| formula | method | remark | result |
|---|---|---|---|
| P-3m1 HfSe2(0001) on F-43m BN(110) | r2SCAN+rVV10 | - | work of separation W_sep 0.309 J/m^2; minimum interfacial distance 3.26 Å; dipole potential step across the interface 0.113 eV |
| NbPd3(001)/Co2MnSi(110) | r2SCAN+rVV10 | - | work of separation W_sep 4.61 J/m^2; minimum interfacial distance 2.28 Å; work function of the film minus that of the substrate 0.0444 eV |
| I4/mcm Ni2B(101) on Pm-3m ScRh3(100) | r2SCAN+rVV10 | - | work of separation W_sep 4.40 J/m^2; minimum interfacial distance 2.12 Å; work function of the film minus that of the substrate 0.56 eV |
| nickel(111)/PtCoO2(0001) | r2SCAN+rVV10 | - | work of separation W_sep 5.53 J/m^2; minimum interfacial distance 2.36 Å; work function of the film minus that of the substrate -0.23 eV |
| interface between iridium(111) and lithium chloride (001) | r2SCAN+rVV10 | this method failed a lab check: a work of adhesion's change between two substrates | work of separation W_sep 0.45 J/m^2; work of adhesion (limited to the metal's work of cohesion) 0.45 J/m^2; wetting angle 148 deg |
| AuZn(110)/tetragonal hafnium oxide (100) | r2SCAN+rVV10 | this method failed a lab check: work of separation | work of separation W_sep 1.17 J/m^2 |
| lanthanum copper oxysulfide (001)/zinc monoantimonide (100) | r2SCAN+rVV10 | - | work of separation W_sep 0.949 J/m^2; minimum interfacial distance 2.48 Å; dipole potential step across the interface -0.141 eV |
| interface between palladium(001) and tantalum disilicide (11−21) | r2SCAN+rVV10 | this method failed its lab check | work of separation W_sep 4.43 J/m^2; work of adhesion (limited to the metal's work of cohesion) 4.20 J/m^2; wetting angle 0 deg |
| cubic lead titanate (100)/InGaP2(001) [zincblende (100)] | r2SCAN+rVV10 | - | work of separation W_sep 1.30 J/m^2; minimum interfacial distance 1.87 Å; dipole potential step across the interface -0.54 eV |
| BST50(100) [perovskite (110)]/boron phosphide (110) | r2SCAN+rVV10 | - | work of separation W_sep 1.71 J/m^2; minimum interfacial distance 1.46 Å; dipole potential step across the interface -1.86 eV |
| aluminum phosphide (110)/trigonal silicon nitride (10-10) | r2SCAN+rVV10 | - | work of separation W_sep 1.84 J/m^2; minimum interfacial distance 1.88 Å; dipole potential step across the interface 1.01 eV |
| titanium monoselenide (10-10)/tantalum monoboride (010) | r2SCAN+rVV10 | - | work of separation W_sep 2.73 J/m^2; minimum interfacial distance 2.50 Å; work function of the film minus that of the substrate -0.48 eV |